Computed values

rhombohedral RhYF6 in R-3 by WC (remark: doubtful) → electron effective mass m* 1.44 m₀
SrAg2GeS4 in Pmn21, +1.5% biaxial strain in the (100) plane by r²SCAN → electron effective mass m* 0.23 m₀
orthorhombic BaP6N12H4 in Fmm2 by r²SCAN → electron effective mass m* 0.86 m₀
trigonal SnZrS2Se2 in P-3m1 by DFT-LDA → electron effective mass m* 0.49 m₀
orthorhombic Cm4O3Br4 in Pmm2 by r2SCAN+rVV10 → electron effective mass m* 2.30 m₀
monoclinic YAgLi2Br6 in C2 by r2SCAN+rVV10 → electron effective mass m* 2.90 m₀
cubic Rb3Bi in Fm-3m by r2SCAN+rVV10 → electron effective mass m* 0.12 m₀
monoclinic NdS3O11H in P2_1/c by r²SCAN → electron effective mass m* 3.60 m₀
monoclinic NiCdCl4 in C2/m by r2SCAN+U+rVV10 → electron effective mass m* 6.80 m₀
rhombohedral HgCd3S3Te in R3m by GGA-PBEsol (remark: doubtful: the gap is so narrow that the bands may be inverted) → electron effective mass m* 0.04 m₀
tetragonal InCa2O3F in P4/nmm by r²SCAN → electron effective mass m* 0.41 m₀
InSbS in C2/m by PBEsol+D3(BJ) → electron effective mass m* 0.17 m₀